- NaLiCu2I4 (I-42m): r2SCAN+rVV10 m* of holes parallel to the (001) plane 1.5 mₑ, hole mass parallel to the c-axis 3.3 mₑ
- orthorhombic AuBaSF (Cmme, No. 67), temp. 300 K: r2SCAN 50% thermal conductivity accumulation frequency 31 cm⁻¹, 90% thermal conductivity accumulation frequency 105 cm⁻¹